Calculated properties

compound & symmetry & theory & result \\
\hline
Hg2PCl2 & C2/m, no. 12 & DFT-r2SCAN & unit cell volume 964.8 Å³; number of formula units Z 8 \\
Mg4AgAu3Sb4 & P-43m, no. 215 & PET-OMAD-S (machine-learned potential) & conventional cell volume (Z = 1) 269.6 Å³ \\
Sb & Pm-3m & MACE-MPA-0 (machine-learned potential) & cell volume 29.97 Å³; number of atoms in the cell 1; volume per atom 29.97 Å³ \\
SrZnGeS4 & I-4, no. 82 & DFT-PBEsol & unit cell volume 324.1 Å³; number of atoms in the cell 14 \\